First-principles data

crystal & symmetry & functional & calculated minimum vertical gap between the valence and conduction bands [eV] & calculated fundamental gap including spin–orbit effects [eV] & calculated lowest direct energy gap with spin–orbit effects [eV] \\
\hline
Na$_{3}$Zn$_{2}$SbO$_{6}$ & C2/m, no. 12 & HSE06 & 4.12 & 3.99 & 4.12 \\